Calculated properties

1. Cs₃TaS₄ in Pnma, #62: r2SCAN and r2SCAN+rVV10 maximum polar-mode LO frequency ω_LO 444 cm-1